DFT results

We ran phonons alone in r²SCAN, at 300 K on LiYNi₂As₂ [P-3m1] and found that its electronic mean free path ℓ at T = 300 K calculated with r²SCAN is 6.3 nm. When Nb₂AlC MAX phase [P6₃/mmc] is calculated with phonons alone in r²SCAN, at 300 K, the electronic mean free path ℓ at T = 300 K calculated with r²SCAN is 8.8 nm. When antiperovskite Ni₃CdC is calculated with phonons alone in r²SCAN, at 300 K, the electronic mean free path ℓ at T = 300 K calculated with r²SCAN is 2.9 nm. We ran phonons alone in r²SCAN, at 300 K on La₂SiI [P6₃/mmc] and found that its electronic mean free path ℓ at T = 300 K calculated with r²SCAN is 6.4 nm.